Computed values

formula & symmetry & functional & largest screened d-shell local moment in the paramagnetic phase [μB] & highest instantaneous on-site magnetic moment of the d electrons [μB] & quasiparticle mass renormalisation \\
\hline
cubic ZnRh$_2$Ti & Fm-3m & PBEsol+DMFT & 0.053 & 1.544 & 1.117 \\